DFT results

formula	symmetry	theory	result
Cl7 V2 W1	C2/m	r²SCAN+U+rVV10	unit cell volume (40 atoms) 901.2 Å³
CaLaY2Bi4	P2/m	r²SCAN+rVV10	unit cell volume (Z = 1) 265.0 Å³; volume per atom 33.12 Å³
orthorhombic La4Ni3O10	Cmce	r²SCAN+D3	unit cell volume (68 atoms) 820.1 Å³
CoNi2Cu	Cmmm	PBE	volume of the conventional unit cell (8 atoms) 89.15 Å³; volume per atom 11.14 Å³
Cd3 Hg1 Se4	R3m	HSE06	volume of the unit cell (hexagonal axes, 24 atoms) 698.7 Å³
Au4 In1 Sb1	F-43m	PBE	cell volume 507.3 Å³; number of atoms in the cell 24; volume per atom 21.14 Å³
N2 Ta1 V1	Imm2	r2SCAN	cell volume V 77.76 Å³; number of atoms in the cell 8
HfSe2	I-42d	LDA	cell volume 349.2 Å³; number of formula units Z 4